Simulation summary

| crystal | space group | functional | remark | result |
|---|---|---|---|---|
| AlAsBN | P-6m2 | LDA | - | unit cell volume (Z = 1) 59.28 Å³ |
| C14 Fe<sub>2</sub>Mo | - | r²SCAN | - | unit cell volume (Z = 4) 156.5 Å³ |
| Hf3Ge | P42/n | r²SCAN | - | unit cell volume 647.7 Å³; number of atoms in the cell 32; volume per atom 20.24 Å³ |
| S<sub>4</sub>SeSr<sub>5</sub> | C2/m | SevenNet-0 (machine-learned potential) | - | unit cell volume (20 atoms) 571.1 Å³ |
| A15 Cr<sub>3</sub>Pt | Pm-3n | PBEsol | - | unit cell volume (8 atoms) 98.39 Å³ |
| AlBaLi<sub>6</sub> | R-3m | r²SCAN | - | unit cell volume (hexagonal axes) 614.2 Å³; number of atoms in the cell 24 |
| AlGeLiO<sub>6</sub>Si | P2 | HSE06 | - | unit cell volume (Z = 1) 138.4 Å³ |
| Na2LiAg2F5 | Imm2 | PET-OMat-S (machine-learned potential) | - | unit cell volume 269.3 Å³; number of formula units Z 2 |
| IrKS<sub>2</sub> | P-3m1 | PET-MAD-S 1.6 (machine-learned potential) | - | unit cell volume (Z = 1) 81.20 Å³ |
| Cl<sub>8</sub>ScTa | P2 | PBE+D3(BJ) | doubtful | unit cell volume 266.5 Å³; number of atoms in the cell 10; volume per atom 26.65 Å³ |
| GePdRh | Pnma | r²SCAN | - | unit cell volume 175.6 Å³; number of atoms in the cell 12; volume per atom 14.63 Å³ |
| LiNiO<sub>2</sub> | P-1 | r²SCAN+U | - | unit cell volume 99.12 Å³; number of atoms in the cell 12 |
| cubic antiperovskite OPbSr<sub>3</sub> | - | PBE+D3(BJ) | - | unit cell volume 136.3 Å³; number of formula units Z 1 |
| HfO<sub>8</sub>Si<sub>2</sub>Zr | I-4m2 | PBEsol | - | unit cell volume 259.4 Å³; number of formula units Z 2 |
| YAg2Sb | P63/mmc | PBEsol | - | unit cell volume 173.1 Å³; number of atoms in the cell 8 |
| CrCsS<sub>7</sub>Sb<sub>2</sub> | C2 | PBEsol | - | unit cell volume (22 atoms) 647.5 Å³ |
| HgS<sub>2</sub>Te<sub>2</sub>Zn<sub>3</sub> | R3m | Stillinger-Weber (force field) | - | unit cell volume (hexagonal axes) 598.8 Å³; number of formula units Z 3 |
| MoO<sub>7</sub>P<sub>2</sub> | P2<sub>1</sub>/c | r²SCAN+U | - | unit cell volume (40 atoms) 543.6 Å³ |
| Ni<sub>21</sub>P<sub>6</sub>Sb<sub>2</sub> | Fm-3m | r²SCAN | - | unit cell volume 1337 Å³; number of atoms in the cell 116 |
| K<sub>2</sub>O<sub>4</sub>Tc | C2/m | r²SCAN | - | unit cell volume 503.4 Å³; number of atoms in the cell 28 |
| Ge<sub>3</sub>La<sub>2</sub>Se<sub>5</sub>Y<sub>6</sub> | R-3m | PBEsol | - | unit cell volume (hexagonal axes) 1203 Å³; number of formula units Z 3 |
| Au3Cu3In2Sn | P3m1 | PBE | - | unit cell volume (Z = 1) 176.3 Å³ |
| CuAu-I ordered As<sub>2</sub>GaIn | P-4m2 | PBE | - | unit cell volume 107.4 Å³; number of formula units Z 1; volume per atom 26.84 Å³ |
| Sc3InN4 | I4/mmm | PBEsol | - | unit cell volume (16 atoms) 184.9 Å³; volume per atom 11.56 Å³ |